{"formula": "tetragonal La2Rh3PtAs4", "sg": "P-4m2", "xc": "r²SCAN", "first-neighbor distance r(Rh–As) [Å]": 2.45, "first-neighbor distance r(Pt–As) [Å]": 2.58, "first-neighbor distance r(La–As) [Å]": 3.27}
{"formula": "Fe3NiAl4", "sg": "P2/m", "xc": "r²SCAN", "first-neighbor distance r(Ni–Al) [Å]": 2.47, "first-neighbor distance r(Fe–Al) [Å]": 2.50}
{"formula": "orthorhombic YHfCu6", "sg": "Pmm2", "xc": "r²SCAN", "distance between nearest copper atoms [Å]": 2.46, "first-neighbor distance r(Hf–Cu) [Å]": 2.68, "first-neighbor distance r(Y–Cu) [Å]": 2.84}
{"formula": "monoclinic La8RuGa2", "sg": "C2/m", "xc": "r²SCAN", "first-neighbor distance r(La–Ru) [Å]": 2.77, "distance between nearest lanthanum atoms [Å]": 3.06, "first-neighbor distance r(La–Ga) [Å]": 3.25}
{"formula": "monoclinic KPb2NpBr8", "sg": "P2/m", "xc": "r²SCAN+rVV10", "first-neighbor distance r(Np–Br) [Å]": 2.89, "first-neighbor distance r(Pb–Br) [Å]": 2.94, "first-neighbor distance r(K–Br) [Å]": 3.18}
{"formula": "hexagonal Ba5Al5P", "sg": "P-6m2", "xc": "r²SCAN", "distance between nearest aluminum atoms [Å]": 2.70, "first-neighbor distance r(Ba–P) [Å]": 3.43, "first-neighbor distance r(Ba–Al) [Å]": 3.44}
{"formula": "cubic Hg3Te2Br2", "sg": "I213", "xc": "r²SCAN+rVV10", "first-neighbor distance r(Hg–Te) [Å]": 2.70, "first-neighbor distance r(Hg–Br) [Å]": 3.07}
{"formula": "ZrIr4Si2", "sg": "Pnma", "xc": "r²SCAN", "first-neighbor distance r(Ir–Si) [Å]": 2.34, "first-neighbor distance r(Zr–Ir) [Å]": 2.70}
{"formula": "orthorhombic TiNiRhCu", "sg": "Pmmm", "xc": "r²SCAN", "first-neighbor distance r(Ni–Cu) [Å]": 2.54, "first-neighbor distance r(Ti–Rh) [Å]": 2.54}
{"formula": "triclinic Tl2U3O8(IO3)4", "sg": "P-1", "xc": "r²SCAN", "first-neighbor distance r(I–O) [Å]": 1.79, "first-neighbor distance r(U–O) [Å]": 1.80, "first-neighbor distance r(Tl–O) [Å]": 2.75}
{"formula": "monoclinic Y2Cu2Ga", "sg": "C2/c", "xc": "r²SCAN", "distance between nearest copper atoms [Å]": 2.46, "first-neighbor distance r(Cu–Ga) [Å]": 2.58, "first-neighbor distance r(Y–Cu) [Å]": 2.93}
{"formula": "hardystonite (Ca2ZnSi2O7)", "xc": "r²SCAN", "first-neighbor distance r(Si–O) [Å]": 1.60, "first-neighbor distance r(Zn–O) [Å]": 1.93, "first-neighbor distance r(Ca–O) [Å]": 2.39}